First-principles data

Formula & Space group & Method & Result \\
\hline
ScRhSb & F$\bar{4}$3m & r²SCAN & bare plasma frequency ω$_{pl}$ 4.43 eV; root mean square (RMS) electron velocity on the Fermi surface 4.23 ×10⁵ m/s; ρ·λ 11.4 ×10⁻¹⁶ Ω m² \\
Mg5Au3Zn & P63/mcm & r²SCAN & bare plasma frequency ω$_{pl}$ 6.40 eV; root mean square (RMS) electron velocity on the Fermi surface 10.6 ×10⁵ m/s; ρ·λ 13.4 ×10⁻¹⁶ Ω m²; lowest plasma frequency ω$_p$ 6.36 eV; maximum plasma frequency 6.47 eV; electrical resistivity times electron mean free path (ρ·λ) for transport along the best axis 12.9 ×10⁻¹⁶ Ω m² \\
MgPdAl$_2$ & Pnma & r²SCAN & bare plasma frequency ω$_{pl}$ 2.82 eV; root mean square (RMS) electron velocity on the Fermi surface 5.02 ×10⁵ m/s; ρ·λ 34.1 ×10⁻¹⁶ Ω m²; lowest plasma frequency ω$_p$ 2.73 eV; maximum plasma frequency 2.92 eV; electrical resistivity times electron mean free path (ρ·λ) for transport along the best axis 31.9 ×10⁻¹⁶ Ω m² \\
Au$_{12}$In$_5$Si$_2$ & C2/m & r²SCAN & bare plasma frequency ω$_{pl}$ 4.05 eV; root mean square (RMS) electron velocity on the Fermi surface 7.37 ×10⁵ m/s; ρ·λ 23.8 ×10⁻¹⁶ Ω m²; lowest plasma frequency ω$_p$ 3.76 eV; maximum plasma frequency 4.42 eV; electrical resistivity times electron mean free path (ρ·λ) for transport along the best axis 21.2 ×10⁻¹⁶ Ω m² \\
La$_3$IrIn & Cmmm & r²SCAN & bare plasma frequency ω$_{pl}$ 2.49 eV; root mean square (RMS) electron velocity on the Fermi surface 3.63 ×10⁵ m/s; ρ·λ 30.6 ×10⁻¹⁶ Ω m²; lowest plasma frequency ω$_p$ 1.81 eV; maximum plasma frequency 2.95 eV; electrical resistivity times electron mean free path (ρ·λ) for transport along the best axis 21.6 ×10⁻¹⁶ Ω m² \\
Y$_2$AlS & Cmcm & r²SCAN & bare plasma frequency ω$_{pl}$ 3.12 eV; root mean square (RMS) electron velocity on the Fermi surface 4.07 ×10⁵ m/s; ρ·λ 22.2 ×10⁻¹⁶ Ω m²; lowest plasma frequency ω$_p$ 2.46 eV; maximum plasma frequency 3.61 eV; electrical resistivity times electron mean free path (ρ·λ) for transport along the best axis 17.5 ×10⁻¹⁶ Ω m² \\
Ti$_2$Ge$_3$Si & C222$_1$ & r²SCAN & bare plasma frequency ω$_{pl}$ 4.86 eV; root mean square (RMS) electron velocity on the Fermi surface 6.36 ×10⁵ m/s; ρ·λ 14.4 ×10⁻¹⁶ Ω m²; lowest plasma frequency ω$_p$ 4.70 eV; maximum plasma frequency 5.15 eV; electrical resistivity times electron mean free path (ρ·λ) for transport along the best axis 12.1 ×10⁻¹⁶ Ω m² \\
LaPt2Zn4 & P42/mnm & r²SCAN & bare plasma frequency ω$_{pl}$ 4.60 eV; root mean square (RMS) electron velocity on the Fermi surface 5.92 ×10⁵ m/s; ρ·λ 14.8 ×10⁻¹⁶ Ω m²; lowest plasma frequency ω$_p$ 4.23 eV; maximum plasma frequency 5.26 eV; electrical resistivity times electron mean free path (ρ·λ) for transport along the best axis 11.8 ×10⁻¹⁶ Ω m² \\
ZrNi$_3$ & R$\bar{3}$m & r²SCAN & bare plasma frequency ω$_{pl}$ 2.36 eV; root mean square (RMS) electron velocity on the Fermi surface 2.87 ×10⁵ m/s; ρ·λ 36.4 ×10⁻¹⁶ Ω m²; lowest plasma frequency ω$_p$ 2.22 eV; maximum plasma frequency 2.63 eV; electrical resistivity times electron mean free path (ρ·λ) for transport along the best axis 24.3 ×10⁻¹⁶ Ω m² \\
Ti$_2$NbPtN & P4/mmm & r²SCAN & bare plasma frequency ω$_{pl}$ 3.63 eV; root mean square (RMS) electron velocity on the Fermi surface 3.60 ×10⁵ m/s; ρ·λ 15.0 ×10⁻¹⁶ Ω m²; lowest plasma frequency ω$_p$ 3.42 eV; maximum plasma frequency 4.01 eV; electrical resistivity times electron mean free path (ρ·λ) for transport along the best axis 12.1 ×10⁻¹⁶ Ω m² \\
Ba$_2$Pt$_4$ZnSn$_3$ & P$\bar{4}$m2 & r²SCAN & bare plasma frequency ω$_{pl}$ 3.97 eV; root mean square (RMS) electron velocity on the Fermi surface 5.18 ×10⁵ m/s; ρ·λ 17.2 ×10⁻¹⁶ Ω m²; lowest plasma frequency ω$_p$ 2.91 eV; maximum plasma frequency 4.41 eV; electrical resistivity times electron mean free path (ρ·λ) for transport along the best axis 13.9 ×10⁻¹⁶ Ω m² \\
NaPb$_2$MnBr$_8$ & P2/m & r2SCAN+U+rVV10 & bare plasma frequency ω$_{pl}$ 1.38 eV; root mean square (RMS) electron velocity on the Fermi surface 2.75 ×10⁵ m/s; ρ·λ 75.8 ×10⁻¹⁶ Ω m²; lowest plasma frequency ω$_p$ 0.55 eV; maximum plasma frequency 2.04 eV; electrical resistivity times electron mean free path (ρ·λ) for transport along the best axis 37.6 ×10⁻¹⁶ Ω m² \\
ZrNbGe & Pnma & r²SCAN & bare plasma frequency ω$_{pl}$ 3.01 eV; root mean square (RMS) electron velocity on the Fermi surface 3.52 ×10⁵ m/s; ρ·λ 20.6 ×10⁻¹⁶ Ω m²; lowest plasma frequency ω$_p$ 2.48 eV; maximum plasma frequency 3.80 eV; electrical resistivity times electron mean free path (ρ·λ) for transport along the best axis 13.1 ×10⁻¹⁶ Ω m² \\
La$_2$MgSb$_4$ & P$\bar{4}$m2 & r2SCAN+rVV10 & bare plasma frequency ω$_{pl}$ 3.47 eV; root mean square (RMS) electron velocity on the Fermi surface 7.57 ×10⁵ m/s; ρ·λ 39.0 ×10⁻¹⁶ Ω m²; lowest plasma frequency ω$_p$ 0.61 eV; maximum plasma frequency 4.22 eV; electrical resistivity times electron mean free path (ρ·λ) for transport along the best axis 26.4 ×10⁻¹⁶ Ω m² \\
PtSi$_2$ & Pnnm & r²SCAN & bare plasma frequency ω$_{pl}$ 4.01 eV; root mean square (RMS) electron velocity on the Fermi surface 5.44 ×10⁵ m/s; ρ·λ 18.3 ×10⁻¹⁶ Ω m²; lowest plasma frequency ω$_p$ 3.39 eV; maximum plasma frequency 4.98 eV; electrical resistivity times electron mean free path (ρ·λ) for transport along the best axis 12.7 ×10⁻¹⁶ Ω m² \\
La$_3$P$_2$ & R$\bar{3}$m & r2SCAN+rVV10 & bare plasma frequency ω$_{pl}$ 1.90 eV; root mean square (RMS) electron velocity on the Fermi surface 3.48 ×10⁵ m/s; ρ·λ 48.2 ×10⁻¹⁶ Ω m²; lowest plasma frequency ω$_p$ 0.83 eV; maximum plasma frequency 2.25 eV; electrical resistivity times electron mean free path (ρ·λ) for transport along the best axis 34.1 ×10⁻¹⁶ Ω m² \\
Sc6Ni5Ge & Cmmm & r²SCAN & bare plasma frequency ω$_{pl}$ 4.32 eV; root mean square (RMS) electron velocity on the Fermi surface 4.18 ×10⁵ m/s; ρ·λ 11.8 ×10⁻¹⁶ Ω m²; lowest plasma frequency ω$_p$ 4.17 eV; maximum plasma frequency 4.43 eV; electrical resistivity times electron mean free path (ρ·λ) for transport along the best axis 11.1 ×10⁻¹⁶ Ω m² \\
ScTi2In & Cmcm & r²SCAN & bare plasma frequency ω$_{pl}$ 2.26 eV; root mean square (RMS) electron velocity on the Fermi surface 2.91 ×10⁵ m/s; ρ·λ 29.8 ×10⁻¹⁶ Ω m²; lowest plasma frequency ω$_p$ 1.85 eV; maximum plasma frequency 2.45 eV; electrical resistivity times electron mean free path (ρ·λ) for transport along the best axis 25.8 ×10⁻¹⁶ Ω m² \\
Y$_2$GaAl & Fm$\bar{3}$m & r²SCAN & bare plasma frequency ω$_{pl}$ 4.03 eV; root mean square (RMS) electron velocity on the Fermi surface 6.43 ×10⁵ m/s; ρ·λ 21.0 ×10⁻¹⁶ Ω m² \\
Cu$_2$MgMnS$_4$ & I$\bar{4}$2m & r²SCAN & bare plasma frequency ω$_{pl}$ 2.01 eV; root mean square (RMS) electron velocity on the Fermi surface 3.11 ×10⁵ m/s; ρ·λ 43.3 ×10⁻¹⁶ Ω m²; lowest plasma frequency ω$_p$ 1.89 eV; maximum plasma frequency 2.24 eV; electrical resistivity times electron mean free path (ρ·λ) for transport along the best axis 36.2 ×10⁻¹⁶ Ω m² \\
Ta$_5$Nb$_4$Fe & P4/mmm & r²SCAN & bare plasma frequency ω$_{pl}$ 6.08 eV; root mean square (RMS) electron velocity on the Fermi surface 4.67 ×10⁵ m/s; ρ·λ 6.60 ×10⁻¹⁶ Ω m²; lowest plasma frequency ω$_p$ 3.41 eV; maximum plasma frequency 7.04 eV; electrical resistivity times electron mean free path (ρ·λ) for transport along the best axis 4.93 ×10⁻¹⁶ Ω m² \\
Ti3SiN2 & P63/mmc & r²SCAN & bare plasma frequency ω$_{pl}$ 3.15 eV; root mean square (RMS) electron velocity on the Fermi surface 3.33 ×10⁵ m/s; ρ·λ 17.4 ×10⁻¹⁶ Ω m²; lowest plasma frequency ω$_p$ 2.99 eV; maximum plasma frequency 3.23 eV; electrical resistivity times electron mean free path (ρ·λ) for transport along the best axis 15.9 ×10⁻¹⁶ Ω m² \\
Hf$_3$Sn & I4/mmm & r²SCAN & bare plasma frequency ω$_{pl}$ 3.93 eV; root mean square (RMS) electron velocity on the Fermi surface 4.93 ×10⁵ m/s; ρ·λ 16.4 ×10⁻¹⁶ Ω m²; lowest plasma frequency ω$_p$ 3.48 eV; maximum plasma frequency 4.14 eV; electrical resistivity times electron mean free path (ρ·λ) for transport along the best axis 15.6 ×10⁻¹⁶ Ω m² \\
LaCu$_2$Zn$_4$ & I4/mmm & r²SCAN & bare plasma frequency ω$_{pl}$ 4.81 eV; root mean square (RMS) electron velocity on the Fermi surface 6.72 ×10⁵ m/s; ρ·λ 15.2 ×10⁻¹⁶ Ω m²; lowest plasma frequency ω$_p$ 4.47 eV; maximum plasma frequency 5.43 eV; electrical resistivity times electron mean free path (ρ·λ) for transport along the best axis 13.0 ×10⁻¹⁶ Ω m² \\